Calculations on La3Al5O12 garnet with r2SCAN yield a lattice thermal conductivity along the a axis at room temperature from the Boltzmann transport equation with r2SCAN of 7.97 W/mK, a BTE-calculated b-direction phonon thermal conductivity κph at room temperature in r2SCAN of 7.97 W/mK, a lattice thermal conductivity κL in the c direction at room temperature from the phonon BTE with the r2SCAN functional of 7.97 W/mK, a phonon mean-free-path at a normalised accumulated thermal conductivity of 0.5 at room temperature (Peierls–Boltzmann equation, r²SCAN) of 214.8 nm, a Tr(κL)/3 of the isotopically pure material at room temperature (BTE, r2SCAN functional) of 8.02 W/mK and a r2SCAN BTE 4ph share of heat-carrying phonon scattering at room temperature of 3.4 %.